Computed values

Zr15Ag2Hg2Sb (P42/m), point defect V_Zr (q = 0), Zr-rich; r2SCAN+rVV10; E_f 2.20 eV